DFT results

Task: estimate the DFT (PBE) result for AgBi₂Cu (space group Immm).
Answer: cell volume V (8 atoms) 198.6 Å³

Q: What does DFT (PBE) give for hcp technetium (space group P6₃/mmc)?
A: The volume of the conventional unit cell is 29.19 Å³, the number of atoms in the cell is 2 and the volume per atom is 14.59 Å³.

Task: estimate the AM05 result for AgMg (space group R-3m).
Answer: volume of the unit cell (hexagonal axes) 110.2 Å³ and number of atoms in the cell 6

Task: estimate the PET-OMat-S+D3(BJ) (machine-learned potential) result for fluorite cadmium fluoride (space group Fm-3m).
Answer: conventional cell volume 162.2 Å³, number of formula units Z 4 and volume per atom 13.52 Å³